Formula & Space group & Method & Result \\
\hline
Sr2HoNbO6 & P2_1/c, #14 & DFT (r2SCAN) & modulus of rigidity 80.3 GPa; Young's modulus E 205 GPa; Poisson's ratio 0.27; D_calc 6.28 g cm⁻³; bulk modulus (K) 151 GPa; elastic anisotropy (universal index) 0.11 \\
Zr5Ge3P & P63/mcm & DFT (r2SCAN) & modulus of rigidity 88.5 GPa; Young's modulus E 217 GPa; Poisson's ratio 0.23; D_calc 6.93 g cm⁻³; bulk modulus (K) 131 GPa; elastic anisotropy (universal index) 0.15 \\
Mn3O2F4 & C2, #5 & r2SCAN+U & density-of-states mass of conduction electrons 2.1 m0; conduction-band effective DOS at room temperature 7.4e+19 cm⁻³; CB1–CB2 separation within the CBM spin channel 0.03 eV; separation between E_c↑ and E_c↓ 2.69 eV; effective mass of a hole (m*_h) 1.8 m0; hole density-of-states effective mass 3.4 m0 \\
C5H8BrIN2OSe & P-1, #2 & SevenNet-l3i5+D3(BJ) (machine-learned potential) & formation energy -0.30 eV atom⁻¹ \\
LaCuMgSe3 & P2_1/m, #11 & DFT (r2SCAN) & La RMS displacement per axis at 0 K 0.037 Å; Cu RMS displacement per axis at 0 K 0.051 Å; Mg RMS displacement per axis at 0 K 0.063 Å; Se RMS displacement per axis at 0 K 0.043 Å \\
Sc7Pt2Te2 & Imm2, #44 & DFT (r2SCAN) & Drude plasma energy ħΩ_p 2.07 eV; √⟨v_F²⟩ 2.20 ×10⁵ m/s; ρλ 27.9 ×10⁻¹⁶ Ω m²; plasma frequency along the direction where it is lowest 0.72 eV; largest principal value of ω_p 3.34 eV; ρλ product along the best axis 11.2 ×10⁻¹⁶ Ω m² \\
Ag3Al7 & P-1 & DFT (r2SCAN) & position of the reflectivity dip 440 nm; reflectivity at the dip wavelength 78 % \\
LaPtPb2Si & I4mm, #107 & OFR2 & mean atomic volume 24.2 Å³ per atom \\